Computed values

With HSE12, we obtain for a sheet of NbSe2Cl2 (-2% uniaxial strain in its plane, at right angles to a shortest lattice vector) a calculated min. direct gap of 2.544 eV.

Calculations on Mn₄HgO₅ (I4/m) with SevenNet-0 (machine-learned potential) yield a minimum optical phonon frequency ω_min at the Γ point (imaginary modes negative) of 79.03 cm^-1.